DFT (r2SCAN) predicts that Al4GeO8 [C2/m] has a κph,a (300 K, r2SCAN BTE) of 16.32 W m⁻¹ K⁻¹, a r2SCAN lattice thermal conductivity κL in the b direction at 300 K from the phonon Boltzmann equation of 41.28 W m⁻¹ K⁻¹, a c-axis phonon thermal conductivity κph at T = 300 K (Boltzmann transport equation, r²SCAN meta-GGA) of 20.19 W m⁻¹ K⁻¹, a κ-weighted median phonon MFP (r2SCAN, BTE, 300 K) of 50.8 nm, a lattice contribution to the thermal conductivity at 300 K (directional average, single isotope per element, r2SCAN + BTE) of 27.30 W m⁻¹ K⁻¹ and a four-phonon scattering rate of heat-carrying phonons normalized to their total rate at 300 K (Boltzmann equation, r2SCAN functional) of 2.7 %.

rev-vdW-DF2 predicts that PtSe [R-3m] has a DOS within ~0.4 eV of EF of 0.536 states/eV per atom.